Simulation summary

Task: estimate the r2SCAN + spin-orbit coupling result for hole carriers in C$_2$N$_2$O$_2$Sr in R3c.
Answer: absolute Seebeck coefficient S(T = 300 K) at doping level N = 1e+18 cm⁻³ 781 μV/K, absolute Seebeck coefficient S(T = 300 K) at doping level N = 1e+19 cm⁻³ 583 μV/K, absolute Seebeck coefficient S(T = 300 K) at doping level N = 1e+20 cm⁻³ 384 μV/K and absolute Seebeck coefficient S(T = 300 K) at doping level N = 1e+21 cm⁻³ 176 μV/K

Task: estimate the r2SCAN + spin-orbit coupling result for holes in Hg2SeS in I-42d (remark: The undoped crystal's own electrons and holes change the coefficient by 10 μV/K or more up to 10¹⁹ per cm³ at 300 K, up to 10²⁰ at 600 K and up to 10²⁰ at 900 K, and the second set's often at heavier doping and lower temperature too. Those values, of which some even have their sign reversed, hang on the gap, and on giving electrons and holes the same relaxation time. r2SCAN can close a real gap. HSE06 gives these bands a gap of 0.01 eV).
Answer: absolute Seebeck coefficient S(T = 300 K) at doping level N = 1e+18 cm⁻³ -38 μV/K, absolute Seebeck coefficient S(T = 300 K) at doping level N = 1e+19 cm⁻³ 95 μV/K, absolute Seebeck coefficient S(T = 300 K) at doping level N = 1e+20 cm⁻³ 162 μV/K and absolute Seebeck coefficient S(T = 300 K) at doping level N = 1e+21 cm⁻³ 51 μV/K